DFT results

formula & symmetry & system & measured & functional & remark & result \\
\hline
Sr$_{4}$Nb$_{2}$O$_{9}$ & C2/c & - & - & DFT-r2SCAN & - & electron effective mass m$_{n}$* (density of states) 3.2 m0; effective density of states for electrons at T = 300 K 1.4e+20 cm⁻³; energy separation to the next conduction band 0.04 eV; m$_{h}$* 17 m0; m*$_{DOS}$,h 12 m0; VB effective density of states at 300 K 1e+21 cm⁻³ \\
Cu$_{2}$GeTe$_{4}$ & I$\bar{4}$2m & - & - & r2SCAN+rVV10 & - & η$_{Q}$(Te) 0.10 \\
Ba$_{2}$NbVO$_{6}$ & I4/mmm & - & - & r2SCAN+U & - & mean net atomic charge of Ba from Bader analysis 1.58 e; mean net atomic charge of Nb from Bader analysis 2.79 e; mean net atomic charge of V from Bader analysis 1.98 e; mean net atomic charge of O from Bader analysis -1.32 e \\
BaPbSn$_{2}$O$_{6}$ & Pmm2 & La substituting for Ba (LaBa), 1 in 4 & - & DFT-r2SCAN & - & theoretical maximum gap around the Fermi energy 1.809 eV; theoretical occupied-unoccupied gap 0.000 eV \\
CdHg$_{2}$S$_{3}$ & Imm2 & - & - & PET-OMat-S (machine-learned potential) & without LO-TO splitting & maximum zone-center phonon frequency (no LO-TO splitting) 268 1/cm \\
tetradymite-type Bi$_{2}$Te$_{2}$Se & - & Cl substituting for Te (ClTe), 1 in 14 & - & r2SCAN+D3(BJ) & - & unit cell dimension a 4.330 angstrom; c-axis lattice parameter 30.57 angstrom; mean dopant–neighbour distance over the 3 closest atoms 2.982 angstrom; ΔV$_{atom}$/V$_{atom}$ -0.116 % \\
Mg$_{6}$Sc$_{2}$O$_{9}$ & P$\bar{3}$1m & - & - & DFT-r2SCAN & - & density 3.63 g/cm3; ΔE vs. competing phases 56 meV/atom; atomisation energy per atom 5.76 eV per atom \\
Y4RhZn2Al & R-3m & (01-12) surface, ending in Zn over Y & - & DFT-r2SCAN & - & outward relaxation of surface Zn atoms relative to the slab center -0.26 angstrom \\
TiS$_{2}$ & I4/m & - & TiS2 (CdI2 type, P-3m1): cohesive energy = 326.2 kcal/mol; TiS2 (P-3m1): density = 3.28 g/cm³ & DFT-r2SCAN & - & convex hull distance ΔE$_{hull}$ 55 meV/atom; atomisation energy per atom 4.97 eV per atom; density 2.75 g/cm3 \\
C15H16AgN3O3S & P-1 & - & - & r2SCAN+rVV10 & - & EFG tensor eigenvalue V$_{zz}$ for Ag 18.1 ×10²¹ V/m²; η$_{Q}$(Ag) 0.64; EFG tensor eigenvalue V$_{zz}$ for S -20.1 ×10²¹ V/m²; η$_{Q}$(S) 0.81; modulus of the sulfur nuclear quadrupole coupling e²Qq/h 33.7 MHz; S NQR frequency ν$_{NQR}$ (highest line) 18.6 MHz \\
Ca4ZnIn3 & P4/mmm & - & - & DFT-r2SCAN & - & elastic modulus c$_{11}$ 57.0 GPa; elastic modulus c$_{12}$ 23.9 GPa; elastic modulus c$_{13}$ 32.0 GPa; elastic modulus c$_{33}$ 51.5 GPa; elastic modulus c$_{44}$ 39.4 GPa; elastic modulus c$_{66}$ 38.1 GPa \\
V$_{6}$PdGe & Pm$\bar{3}$ & - & - & DFT-r2SCAN & - & occupation n_4p per Ge atom 3.3; centre of gravity of the occupied Ge 4p states with respect to the Fermi energy -3.88 eV \\
TiV$_{2}$Co$_{9}$ & P4/mmm & - & - & DFT-r2SCAN & - & imaginary dielectric function ε$_{2}$ (interband only) at 0.5 eV 39; imaginary dielectric function ε$_{2}$ (interband only) at 0.75 eV 35; imaginary dielectric function ε$_{2}$ (interband only) at 1 eV 37; imaginary dielectric function ε$_{2}$ (interband only) at 1.25 eV 45; imaginary dielectric function ε$_{2}$ (interband only) at 1.5 eV 44; imaginary dielectric function ε$_{2}$ (interband only) at 2 eV 47 \\
Na2AgNpSe4 & P2/m & - & - & DFT-r2SCAN & - & mean net atomic charge of Na from Bader analysis 0.86 e; mean net atomic charge of Ag from Bader analysis 0.45 e; mean net atomic charge of Np from Bader analysis 1.91 e; mean net atomic charge of Se from Bader analysis -1.02 e \\
ordered Ga$_{0.75}$Al$_{0.25}$N & P$\bar{4}$3m & +1.6% uniaxial strain along [001], other dimensions held & - & DFT-r2SCAN & - & strain-induced change in total energy 2.425 meV/atom; tension-positive uniaxial stress 4.612 GPa \\
Pt$_{3}$AgB & P$\bar{6}$m2 & - & - & DFT-r2SCAN & - & formation energy -0.25 eV per atom \\